PBEsol run on SnPt3Ge2 (P6/mmm) finished: volume of the conventional unit cell = 111.6 Å³, number of formula units Z = 1
optPBE-vdW run on CsRb3I8 (Cm) finished: volume of the conventional unit cell = 1281 Å³, number of formula units Z = 2